First-principles data

formula, space group, theory, result
TiSi4C5, R3m, r²SCAN, unit cell volume (hexagonal axes) 326.0 Å³; number of formula units Z 3; volume per atom 10.87 Å³
rock-salt BaTe, Fm-3m, r²SCAN, unit cell volume (8 atoms) 352.5 Å³
CeNi, Pm-3m, optB86b-vdW, unit cell volume 38.62 Å³; number of formula units Z 1
Li4Mn2CuAs3, P63/mmc, r²SCAN, unit cell volume (Z = 2) 339.0 Å³